tetragonal Ge$_{2}$SiC (P$\bar{4}$m2, No. 115), -1% uniaxial strain parallel to [001]
functional: GFN1-xTB (tight binding)
average volume per atom: 17.9 Å³ per atom